Computed values

With r²SCAN, we obtain for Ga₆Ni₃Y₂ [P-62m, hexagonal] an electrons per atom (filled shells, Ga 4p) of 2.2 and a band centre from the Fermi level (filled shells, Ga 4p) of -3.27 eV.

Calculations on Mn₂O₆Pd [P-31m, trigonal] with r2SCAN+U+rVV10 yield a rms displacement at 298 K (Mn, c) of 0.089 Å, a rms displacement at 298 K (Mn, perpendicular to c) of 0.054 Å, a rms displacement at 298 K (Pd, c) of 0.085 Å, a rms displacement at 298 K (Pd, perpendicular to c) of 0.051 Å, a rms displacement at 298 K (O, c) of 0.090 Å and a rms displacement at 298 K (O, perpendicular to c) of 0.069 Å.

Calculations on Sr2IrNbO6 [P21/m] with HSE06 yield a calculated band gap of 1.88 eV.

With r2SCAN shifted to the HSE06 gap + SOC, we obtain for O₈S₂TlY [C2/m, monoclinic] a refractive index at 589 nm (at 7° from a) of 1.64, a refractive index at 589 nm (along b) of 1.65 and a refractive index at 589 nm (nearly perpendicular to the ab plane) of 1.67.

Calculations on the (001) surface of Zn3Be2S5 [P21] with r²SCAN yield a surface energy of 0.52 J/m2.

Calculations on FeN₄Nb₂Sr [Cmcm, orthorhombic] with r²SCAN yield a calculated band gap of 0.00 eV.

Calculations on C₂₆H₃₄N₄ [P-1, triclinic] with r2SCAN+rVV10 yield a hole mass (at 10° from [1−10]) of 1.3 m_e and a hole mass (at 22° from a) of 1.5 m_e.

With r²SCAN, we obtain for Ag₄Zn [C2/m, monoclinic] a unscreened plasma energy of free electrons of 8.51 eV, a least unscreened plasma energy over polarisations of 8.28 eV, a plasmonic quality −ε1/ε2 at 633 nm of 5.8, a sunlight absorbed by an opaque piece of 11 %, a daylight through a 10 nm film of 50 % and a width of hyperbolic range of 0.00 eV.